{"formula": "AlNi2Pd2", "sg": "No. 139", "xc": "SCAN+rVV10", "volume of the unit cell [Å³]": 125.9, "number of atoms in the cell": 10, "volume per atom [Å³]": 12.59}
{"formula": "SnIrHf", "sg": "No. 189", "xc": "r2SCAN", "cell volume (Z = 3) [Å³]": 170.7}
{"formula": "NaTmZnWO6", "sg": "P21", "xc": "r2SCANh", "volume of the conventional unit cell [Å³]": 224.4, "number of atoms in the cell": 20}
{"formula": "SnAl6ZnN8", "sg": "No. 111", "xc": "PET-OMat-S (machine-learned potential)", "unit cell volume (16 atoms) [Å³]": 182.7}
{"formula": "Sc3GeSe2", "sg": "Immm", "xc": "r2SCAN", "unit cell volume (12 atoms) [Å³]": 247.9, "volume per atom [Å³]": 20.66}
{"formula": "SrMgGa4", "sg": "P-6m2", "xc": "HISS", "volume of the conventional unit cell (Z = 1) [Å³]": 126.7, "volume per atom [Å³]": 21.12}
{"formula": "Pb3Ba", "sg": "No. 166", "xc": "PET-MAD-S 1.6 (machine-learned potential)", "unit cell volume (hexagonal axes) [Å³]": 1235, "number of atoms in the cell": 36}
{"formula": "Al2RhNi", "sg": "No. 123", "xc": "PBE", "cell volume V [Å³]": 52.07, "number of atoms in the cell": 4, "volume per atom [Å³]": 13.02}
{"formula": "B11 AuTi", "sg": "No. 129", "xc": "r2SCAN", "unit cell volume (Z = 2) [Å³]": 67.43}
{"formula": "NbTaV2C4", "sg": "No. 25", "xc": "vdW-DF3-opt1", "volume of the unit cell [Å³]": 80.29, "number of formula units Z": 1}
{"formula": "HgGeWO6", "sg": "No. 149", "xc": "r2SCAN", "unit cell volume [Å³]": 110.3, "number of formula units Z": 1, "volume per atom [Å³]": 12.26}
{"formula": "TiV5P6O24", "sg": "No. 1", "xc": "r2SCAN+U", "unit cell volume (36 atoms) [Å³]": 433.4, "volume per atom [Å³]": 12.04}
{"formula": "PbCd4S5", "sg": "No. 160", "xc": "PET-MAD-S 1.6 (machine-learned potential)", "volume of the unit cell (hexagonal axes) [Å³]": 811.7, "number of formula units Z": 3}
{"formula": "Mo6V", "sg": "No. 166", "xc": "r2SCAN+D3(BJ)", "unit cell volume (hexagonal axes, 21 atoms) [Å³]": 316.5, "volume per atom [Å³]": 15.07}
{"formula": "InPbSb", "sg": "R3m", "xc": "r2SCAN", "conventional cell volume (hexagonal axes) [Å³]": 572.9, "number of atoms in the cell": 18, "volume per atom [Å³]": 31.83}
{"formula": "Y3C2", "sg": "P-3m1", "xc": "rev-vdW-DF2", "unit cell volume [Å³]": 102.6, "number of atoms in the cell": 5, "volume per atom [Å³]": 20.52}